Computed values

DFT (r2SCAN) run on Y₂AlGeSi (Imm2) finished: magnetic moment per formula unit = 0.00 μB
HSE12s run on CePd₂Al₃In₅ (Cm) (remark: another spin order may be lower) finished: magnetic moment per formula unit = 1.02 μB